a crystal of GaAs grown at anion share 0.72 and a temperature of 900 °C, with beryllium doping of 10^20.46 per cm³ was studied in VASP (PBEsol), where its log10 of the holes per cm³ equals 20.46, its log10 of the solubility per cm³ equals 20.89 and its supersaturation equals -0.302 eV. Within r2SCAN, K2PtBr4 (space group P4/mmm) (-2% biaxial strain in the (001) plane) is found to have a computed band gap of 1.67 eV.